Compound	Space group	Theory	Result
EuGa2H2	P-3m1	r²SCAN	unit cell volume 73.30 Å³; number of formula units Z 1
Sn₂AuNi₂Pd	Cmmm, No. 65	r²SCAN	unit-cell volume 212.9 Å³; number of formula units Z 2